Computed values

[r²SCAN] MnFeGe [P-3m1]: shear modulus = 56.1 GPa, Young's modulus = 141 GPa, Poisson ratio = 0.25, density = 7.74 g/cm³, hydrostatic bulk modulus = 86.5 GPa, universal anisotropy index = 0.70
[HSE06 + spin-orbit coupling] K2TiO3 [Cmcm], holes: highest power factor over relaxation time (300 K) = 17 ×10¹⁰ W/(m K² s), highest power factor over relaxation time (600 K) = 36 ×10¹⁰ W/(m K² s), highest power factor over relaxation time (900 K) = 43 ×10¹⁰ W/(m K² s)